Simulation summary

Crystal & Symmetry & Functional & Result \\
\hline
Cr$_{3}$Ir$_{4}$Rh & #139 & r2SCAN & Cr–Ir nearest-neighbor distance 2.66 Å; Rh–Ir nearest-neighbor distance 2.69 Å \\
AlF$_{6}$Rh & #148 & r2SCAN & F-site V$_{zz}$ 16.7 ×10²¹ V/m²; η$_{Q}$(F) 0.28 \\